FePdPt [C2/c] by DFT (r2SCAN) => ρλ along the worst axis 13.9 ×10⁻¹⁶ Ω m², transport spin polarization Pt 50 %
PdNi3Hf4 [Pmm2] by DFT (r2SCAN) => ρλ along the worst axis 17.9 ×10⁻¹⁶ Ω m²
FeRh2Pd [P4/mmm] by DFT (r2SCAN) => ρλ along the worst axis 13.6 ×10⁻¹⁶ Ω m²
Ni2InTe3 [P-3m1] by r²SCAN+rVV10 => ρλ along the worst axis 35.5 ×10⁻¹⁶ Ω m²
Al2Au7Cu2 [Immm] by DFT (r2SCAN) => ρλ along the worst axis 14.6 ×10⁻¹⁶ Ω m²
AlNi6Ta [P6_3/mmc] by DFT (r2SCAN) => ρλ along the worst axis 50.4 ×10⁻¹⁶ Ω m²
GaPt9Y3B2 [P-3m1] by DFT (r2SCAN) => ρλ along the worst axis 61.3 ×10⁻¹⁶ Ω m²
Zn3Pd2Hf [P6/mmm] by DFT (r2SCAN) => ρλ along the worst axis 12.8 ×10⁻¹⁶ Ω m²
Ag5RhCa6 [Cmmm] by DFT (r2SCAN) => ρλ along the worst axis 13.7 ×10⁻¹⁶ Ω m²
Ni8In2P [P4/mmm] by DFT (r2SCAN) => ρλ along the worst axis 26.0 ×10⁻¹⁶ Ω m², transport spin polarization Pt 19 %
Fe2Pd8Bi [C2/m] by DFT (r2SCAN) => ρλ along the worst axis 21.4 ×10⁻¹⁶ Ω m², transport spin polarization Pt 41 %
Al9Rh2La [I4_1/amd] by DFT (r2SCAN) => ρλ along the worst axis 46.6 ×10⁻¹⁶ Ω m²